DFT results

Ba$_4$Au$_2$AsP (P2/m) / HSE06 + spin-orbit coupling / 600 K thermoelectric power (TEP) without doping -750 uV/K / 900 K thermoelectric power (TEP) without doping -531 uV/K
amorphous La50Hf28Nb22 oxide / r2SCAN+rVV10 (remark: a learned potential made the glass) / specific heat capacity in the harmonic approximation at 100 K 0.156 J/g·K / specific heat capacity in the harmonic approximation at 150 K 0.223 J/g·K / specific heat capacity in the harmonic approximation at 200 K 0.273 J/g·K / specific heat capacity in the harmonic approximation at 250 K 0.308 J/g·K / specific heat capacity in the harmonic approximation at 300 K 0.333 J/g·K / specific heat capacity in the harmonic approximation at 400 K 0.365 J/g·K
CsIn3F10 (Pmma) / r2SCAN / electron DOS effective mass 0.47 mₑ / electron effective density of states (Nc) at 300 K 8.1e+18 cm^-3 / splitting between the lowest and second-lowest conduction bands 2.19 eV / hole effective mass 12 mₑ / m$_{dh}$* 16 mₑ / effective density of states in the valence band at 300 K 1.6e+21 cm^-3
TiMnRh$_2$ (Fm-3m) / r2SCAN / calculated bandgap 0.0 eV